Computed values

Li2Ho3F11 in P1
functional: r²SCAN
volume of the conventional unit cell (Z = 1): 205.9 Å³
volume per atom: 12.87 Å³

monoclinic SrZrTi2O7 in C2
functional: r2SCAN-L
volume of the conventional unit cell: 323.9 Å³
number of atoms in the cell: 22